{"formula": "ZnCd₂BeTe₄", "sg": "R3m, No. 160", "case": "ε_biax = +3% in the (0001) plane", "xc": "DFT-HSE06", "lowest optical phonon at the zone centre (negative if imaginary) [cm⁻¹]": 28.55}
{"formula": "TcMo", "sg": "Pm3̄m, No. 221", "xc": "DFT-r2SCAN", "volume [Å³ per atom]": 15.0}